Computed values

Formula, Space group, Method, Result
Fm-3m PbS(100) on F-43m GaAs(110), -, r2SCAN+rVV10 with HSE06 band edges, valence-band offset (PbS minus GaAs) 0.0140 eV
Mg30FeAlO32, P4/mmm, r2SCAN+U, spin splitting between the valence band edges 1.13 eV; energy separation between the spin-up and spin-down conduction band minima 0.03 eV